| compound | space group | system | theory | linear specific heat coefficient γ [mJ/(mol K²)] | experiment |
|---|---|---|---|---|---|
| CuNb6P2 | No. 189 | on the lattice of Zr6CuP2 | PBEsol+DMFT | 25.371 | - |
| Co2Pt | - | (001) film, about 11 Å thick, with Rh for the outermost Co | PBEsol+DMFT | 40.92 | - |
| IrCo | P-3m1 | (10-10) surface, 9.2 Å film | PBEsol+DMFT | 23.90 | - |
| Co3FeY2 | No. 194 | - | PBEsol+DMFT | 41.850 | - |
| NiCoAu2Ca2P4 | No. 21 | - | PBEsol+DMFT | 38.13 | - |
| Ni2YSb2 | No. 129 | - | PBEsol+DMFT | 6.025 | - |
| 2H-niobium diselenide (NbSe2) | No. 194 | - | PBEsol+DMFT | 8.433 | Sommerfeld coefficient = 20.49 mJ/(mol K²) |
| Mn2Sc | No. 227 | - | PBEsol+DMFT | 15.948 | - |
| IrRu2 | I4/mmm | - | PBEsol+DMFT | 7.536 | - |
| Co9Nb2Ta | No. 166 | - | PBEsol+DMFT | 33.25 | - |
| In2PdBr4Cl2 | No. 139 | -1% uniaxial strain along [001] | PBEsol+DMFT | 2.439 | - |
| VMo3N4 | P-6m2 | - | PBEsol+DMFT | 8.456 | - |
| IrCr5 | No. 123 | - | PBEsol+DMFT | 29.652 | - |
| Ag2PdY3 | No. 123 | at 1.5 GPa | PBEsol+DMFT | 11.310 | - |
| AlNiCoTi | No. 47 | - | PBEsol+DMFT | 10.096 | - |
| MoNiH6 | No. 166 | - | PBEsol+DMFT | 8.592 | - |
| Ni2Co3Ru | No. 156 | - | PBEsol+DMFT | 69.90 | - |
| 1T-palladium diselenide (PdSe2) | No. 164 | - | PBEsol+DMFT | 3.123 | - |
| Pd3Pt2 | No. 139 | +0.5% biaxial strain in the (110) plane | PBEsol+DMFT | 22.405 | - |
| NbGeO4 | P-421m | 2 + 2 superlattice | PBEsol+DMFT | 11.958 | - |
| NiAu5As | No. 123 | - | PBEsol+DMFT | 16.317 | - |
| Al4Pt2Ti | No. 166 | +1.5% biaxial strain in the (11-20) plane | PBEsol+DMFT | 21.266 | - |
| NbO | Pm-3m | +1% uniaxial strain along [111], other dimensions held | PBEsol+DMFT | 2.618 | unstrained NbO (ordered defect NaCl, Pm-3m): Sommerfeld coefficient = 2.48 mJ/(mol K²) |
| In4V2Hf | No. 139 | - | PBEsol+DMFT | 9.989 | - |